Calculated properties

Formula; Space group; Case; Theory; Remark; Absolute Seebeck coefficient S(T = 900 K) at doping level N = 1e+18 cm⁻³ [uV/K]; Absolute Seebeck coefficient S(T = 900 K) at doping level N = 1e+19 cm⁻³ [uV/K]; Absolute Seebeck coefficient S(T = 900 K) at doping level N = 1e+20 cm⁻³ [uV/K]; Absolute Seebeck coefficient S(T = 900 K) at doping level N = 1e+21 cm⁻³ [uV/K]
tetragonal SrCa2F6; I4/mmm; p-type transport; r²SCAN with spin–orbit coupling; -; 930; 732; 534; 337
rhombohedral BiI3; R-3; p-type transport; HSE06 with spin–orbit coupling; -; 756; 558; 360; 162
CuCdAlTe3; Cm; holes; r²SCAN with spin–orbit coupling; The undoped crystal's own electrons and holes change the coefficient by 10 μV/K or more up to 10¹⁸ per cm³ at 900 K, and the second set's often at heavier doping and lower temperature too. Those values hang on the gap, and on giving electrons and holes the same relaxation time. r2SCAN usually makes a gap too narrow. HSE06 gives these bands a gap of 1.36 eV; 581; 428; 240; 88
orthorhombic K2AgTaS4; Fddd; p-type transport; HSE06 with spin–orbit coupling; -; 753; 555; 358; 174
orthorhombic InAlO3; Pnma; p-type transport; HSE06 with spin–orbit coupling; -; 870; 672; 474; 278
orthorhombic Ca2GeSe3; Immm; electron transport; r²SCAN with spin–orbit coupling; -; -629; -431; -237; -77
hexagonal TlScS2; P63/mmc; electron transport; HSE06 with spin–orbit coupling; -; -749; -563; -365; -172
orthorhombic LiYbBi; Pnma; p-type transport; r²SCAN with spin–orbit coupling; "The undoped crystal's own electrons and holes change the coefficient by 10 μV/K or more up to 10²¹ per cm³ at 300 K, up to 10²¹ at 600 K and up to 10²¹ at 900 K, and the second set's often at heavier doping and lower temperature too. Those values, of which some even have their sign reversed, hang on the overlap, and on giving electrons and holes the same relaxation time. r2SCAN can close a real gap; The holes are so heavy that they may hop rather than move in bands, which the calculation assumes"; -72; -72; -73; -80
Na4TiO4; P-1; holes; r²SCAN with spin–orbit coupling; The holes are so heavy that they may hop rather than move in bands, which the calculation assumes; 922; 724; 526; 328
monoclinic Cs2NaAsO4; P21/m; p-type transport; r²SCAN with spin–orbit coupling; The holes are so heavy that they may hop rather than move in bands, which the calculation assumes; 882; 684; 486; 288
monoclinic LiAlP2S6; C2/c; electron transport; HSE06 with spin–orbit coupling; -; -717; -518; -320; -123
monoclinic Ba2Ti3O8; C2/m; p-type transport; r²SCAN with spin–orbit coupling; -; 827; 629; 431; 237